First-principles data

We ran r2SCAN meta-GGA on ScAlO3 (scandium aluminum oxide) (space group R3c) and found that its volume of the conventional unit cell (hexagonal axes, 30 atoms) is 293.2 Å³ and its volume per atom is 9.773 Å³.

When Lu2Pt5Si2 (space group P4/mmm) is calculated with PET-OMat-S (machine-learned potential), the volume of the conventional unit cell is 152.2 Å³ and the number of formula units Z is 1.

When Sn3GeTe2Se2 (space group Cm) is calculated with PET-OMat-S (machine-learned potential), the volume of the conventional unit cell is 486.5 Å³ and the number of formula units Z is 2.

We ran DFT (PBE) on Pt (space group Fm-3m) and found that its volume of the conventional unit cell is 62.49 Å³, its number of atoms in the cell is 4 and its volume per atom is 15.62 Å³.

When the Co-Ni-Be compound CoNi3Be4 (space group P4/mmm) is calculated with DFT (PBE), the volume of the conventional unit cell is 70.56 Å³ and the number of atoms in the cell is 8.

When Pb3InTe4 (lead indium telluride) (space group Fm-3m) is calculated with r²SCAN+rVV10, the volume of the conventional unit cell (Z = 8) is 2137 Å³.

We ran r²SCAN+rVV10 on Nb4PbC2 (space group R-3m) and found that its volume of the conventional unit cell (hexagonal axes) is 323.3 Å³ and its number of formula units Z is 3.

When the Pd-Cu-Sn compound PdCuSn (space group I4/mmm) is calculated with DFT (PBEsol), the volume of the conventional unit cell is 195.8 Å³ and the number of atoms in the cell is 12.

When Si3GeSn2 (space group I-4m2) is calculated with DFT (PBEsol), the volume of the conventional unit cell (Z = 2) is 299.7 Å³ and the volume per atom is 24.97 Å³.

We ran DFT (PBEsol) on PtS (space group P42/mmc) and found that its volume of the conventional unit cell (Z = 2) is 73.07 Å³.

We ran DFT (PBEsol) on MnNiTi2O6 (space group R3) and found that its volume of the conventional unit cell (hexagonal axes, Z = 3) is 302.3 Å³.

When the In-Sn-Bi compound In10Sn4Bi (space group I4/m) is calculated with BLYP (remark: doubtful: it relaxed to a cell whose proportions differ from the given one's by over 8%), the volume of the conventional unit cell (30 atoms) is 1102 Å³.

When HfZrC (space group Pmn21) is calculated with DFT (PBEsol), the volume of the conventional unit cell is 98.13 Å³ and the number of formula units Z is 2.

When VCr2C2 (vanadium chromium carbide) (space group Cmc2_1) is calculated with PET-OMat-S (machine-learned potential), the volume of the conventional unit cell (Z = 4) is 184.5 Å³.

We ran PET-OMAD-S (machine-learned potential) on GaAlNAs (space group Pmn21) and found that its volume of the conventional unit cell (8 atoms) is 123.8 Å³.

When InAlAsSb (space group P3m1) is calculated with r2SCAN meta-GGA, the volume of the conventional unit cell is 115.1 Å³ and the number of formula units Z is 1.